{"compound": "hexagonal TiCrIr2B2", "space_group": "P-62m", "method": "DFT-PBE", "volume of the unit cell (18 atoms) [Å³]": 203.4}
{"compound": "orthorhombic GeSiC", "space_group": "Imm2", "method": "DFT-PBEsol", "unit cell volume (12 atoms) [Å³]": 169.6, "volume per atom [Å³]": 14.14}
{"compound": "trigonal Y2GeCl2", "space_group": "P-3m1", "method": "HSEsol", "unit cell volume (Z = 1) [Å³]": 134.0}
{"compound": "orthorhombic InB4N5", "space_group": "Imm2", "method": "DFT-HSE06", "unit-cell volume [Å³]": 145.1, "number of atoms in the cell": 20, "volume per atom [Å³]": 7.256}